Computed values

PtSc6SeS [P-6] by r²SCAN => cell volume V 176.6 Å³, number of atoms in the cell 9, volume per atom 19.62 Å³
CrBO3 [C2/c] by PBE => cell volume V 326.0 Å³, number of atoms in the cell 40